Calculated properties

Calculations on Al1 O12 P2 S1 Ta1 (Cc) with r2SCAN with spin–orbit coupling yield a magnitude of the valence-band spin splitting of 0.00 meV, a conduction-electron spin splitting of 15 meV and a conduction-band spin-splitting coefficient α of 0.12 eV Å.
Calculations on La1 Mn1 N2 (Pmmn) with r²SCAN yield a shear modulus G of 93.3 GPa, a modulus of elasticity of 235 GPa, a Poisson coefficient of 0.26, a calculated density of 6.86 g/cm³, a bulk modulus under hydrostatic loading of 160 GPa and a universal anisotropy index A^U of 0.40.
Calculations on Al1 Ga2 In1 P4 (P3m1) (lattice fixed to that of InGa$_{2}$AlAs$_{4}$) with GGA-PBEsol yield a computed E$_{gap}$ of 0.66 eV.
Calculations on Ca1 Ga4 Nb2 (I4/mmm) with r²SCAN yield a computed E$_{gap}$ of 0.00 eV.